DFT results

According to DFT-PBEsol, silicon-XII has a unit cell volume (hexagonal axes, 24 atoms) of 427.4 Å³ and a volume per atom of 17.81 Å³.
At the DFT (r2SCAN) level, Ag2GaO4 (I41/amd) shows a unit cell volume (Z = 4) of 366.8 Å³.